Calculated properties

Cu2ZrSb2O4Se2 (I4/mmm, tetragonal) by r²SCAN => crystallographic density D_x 6.99 g/cm³
K2BrCl (R-3m, rhombohedral) by r2SCAN+rVV10 => crystallographic density D_x 2.47 g/cm³, ΔE vs. competing phases 3 meV per atom, cohesive energy (E_coh) 3.29 eV per atom
a-(In0.52Ga0.48)2O3 by r2SCAN+rVV10 (remark: a learned potential made the glass) => mass density ρ_m 6.18 g/cm³
Sr3O(CO4) (I4/mcm, tetragonal) by r²SCAN => crystallographic density D_x 5.06 g/cm³
Sr7ZnMn16F48 (P31m, trigonal) by r²SCAN => crystallographic density D_x 3.74 g/cm³, ΔE vs. competing phases 61 meV per atom, cohesive energy (E_coh) 4.71 eV per atom
Ag7Al3 (Amm2, orthorhombic) by r²SCAN => crystallographic density D_x 8.39 g/cm³, ΔE vs. competing phases 17 meV per atom, cohesive energy (E_coh) 3.13 eV per atom, D(E_F) 0.272 per eV per atom
CoNi2Si4 (R-3m, rhombohedral) by r²SCAN => crystallographic density D_x 5.394 g/cm³, avg. NN distance r_NN 2.297 Å, a-axis length 3.578 Å, lattice constant c 24.04 Å, average Co-site bond length (8 nearest neighbors) 2.351 Å
Ti2BiO (P21/m) by r2SCAN+rVV10 => crystallographic density D_x 7.93 g/cm³, ΔE vs. competing phases 176 meV per atom, cohesive energy (E_coh) 5.20 eV per atom, D(E_F) 0.60 per eV per atom
MgSiO3 (Pnma, orthorhombic) by r²SCAN => crystallographic density D_x 3.34 g/cm³, ΔE vs. competing phases 45 meV per atom, cohesive energy (E_coh) 6.00 eV per atom; vs expt.: MgSiO3 (orthorhombic): density = 3.198 g/cm³ (single crystal, 298 K, X-ray density)
CrMnAsF (Pmmn, orthorhombic) by r2SCAN+rVV10 => crystallographic density D_x 5.56 g/cm³, D(E_F) 0.07 per eV per atom
AgBiMoO5 (C2/c, monoclinic) by r²SCAN => crystallographic density D_x 5.44 g/cm³
K2Pb3O4 (P1) by r²SCAN => crystallographic density D_x 6.31 g/cm³, ΔE vs. competing phases 51 meV per atom, cohesive energy (E_coh) 3.70 eV per atom
AlVO4 (C2221, orthorhombic), no spin by r²SCAN => crystallographic density D_x 1.97 g/cm³, cohesive energy (E_coh) 6.09 eV per atom
Cu4Ge (I4/m, tetragonal) by r²SCAN => crystallographic density D_x 8.92 g/cm³, ΔE vs. competing phases 20 meV per atom, cohesive energy (E_coh) 3.87 eV per atom, D(E_F) 0.25 per eV per atom
DyV2O4 (I41md, tetragonal) by r2SCAN+U => crystallographic density D_x 6.37 g/cm³, ΔE vs. competing phases 107 meV per atom
As3Te2S (P-3m1, trigonal) by rVV10 => crystallographic density D_x 5.40 g/cm³, ΔE vs. competing phases 13 meV per atom, D(E_F) 0.03 per eV per atom
SrSn3O4 (P-62c, hexagonal) by r²SCAN => crystallographic density D_x 5.80 g/cm³, ΔE vs. competing phases 72 meV per atom, cohesive energy (E_coh) 4.70 eV per atom
Co-Fe-B-Ta amorphous alloy (29 at.% Fe, 24 at.% B and 13 at.% Ta, balance Co) by r²SCAN (remark: a learned potential made the glass) => mass density ρ_m 9.68 g/cm³
MgCdTe2 (P-4m2, tetragonal) by r2SCAN+rVV10 => crystallographic density D_x 4.79 g/cm³, ΔE vs. competing phases 3 meV per atom, cohesive energy (E_coh) 2.79 eV per atom
Ba5CuAs3 (P63/mcm, hexagonal) by vdW-DF-cx => crystallographic density D_x 5.48 g/cm³
amorphous tin aluminum silicon indium oxide (Al/(Sn+Al+Si+In) = 0.27, Si/(Sn+Al+Si+In) = 0.23, In/(Sn+Al+Si+In) = 0.21) by r2SCAN+rVV10 (remark: a learned potential made the glass) => dens. 4.872 g/cm³, Young's modulus of elasticity 111.918 GPa, mean number of nearest neighbours around a cation 5.041, bond length averaged over all bonds 1.947 Å, formation energy -2.390 eV per atom
CuHgSe2 (I-42d, tetragonal) by HSE06+D3 => crystallographic density D_x 7.53 g/cm³, ΔE vs. competing phases 102 meV per atom
amorphous aluminum silicon hafnium oxide (Si/(Al+Si+Hf) = 0.31, Hf/(Al+Si+Hf) = 0.07) by r2SCAN+rVV10 (remark: a learned potential made the glass) => dens. 3.394 g/cm³, Young's modulus of elasticity 122.438 GPa, mean number of nearest neighbours around a cation 4.514, bond length averaged over all bonds 1.792 Å, formation energy -3.142 eV per atom
K2PdPt2Te4 (Fmmm, orthorhombic) by HSE06 => crystallographic density D_x 6.255 g/cm³, avg. NN distance r_NN 2.882 Å, a-axis length 7.069 Å, lattice parameter b 11.55 Å, lattice constant c 14.11 Å, average distance d_avg from Pt to the 4 nearest atoms 2.623 Å